Mg5HgO6 (space group P2/m) by optB88-vdW → unit cell volume 127.4 Å³, number of atoms in the cell 12
cubic perovskite Cl3KMg by SevenNet-l3i5 (machine-learned potential) → volume of the unit cell 126.8 Å³, number of atoms in the cell 5
stannite Cu2CdSnSe4 (space group I-42m) by BLYP → unit-cell volume 434.2 Å³, number of atoms in the cell 16, volume per atom 27.14 Å³
cubic NZr by rev-vdW-DF2 → cell volume (Z = 4) 97.11 Å³
Li2MgS4Si (space group I-42m, No. 121) by DFT-LDA → unit-cell volume (Z = 2) 306.2 Å³
InO3Y (space group P3m1, No. 156) by GGA-PBEsol → cell volume V 63.92 Å³, number of formula units Z 1
Al7Au2Sr3 (space group R-3m, No. 166) by r²SCAN → unit cell volume (hexagonal axes) 781.9 Å³, number of atoms in the cell 36, volume per atom 21.72 Å³
KAu (space group Fm-3m) by r²SCAN → unit cell volume (8 atoms) 296.0 Å³
Ge2O5Sr (space group P-1, No. 2) by r²SCAN → volume of the unit cell 192.4 Å³, number of atoms in the cell 16
HgTe (space group F-43m) by r2SCAN0 → volume of the conventional unit cell 277.0 Å³, number of formula units Z 4, volume per atom 34.63 Å³
Ba3CdMg2O6 (space group C2, No. 5) by CAM-B3LYP → unit cell volume 427.8 Å³, number of formula units Z 2
Au2IrPd4Pt (space group I4/mmm, No. 139) by HSE → volume of the unit cell (Z = 2) 246.3 Å³, volume per atom 15.40 Å³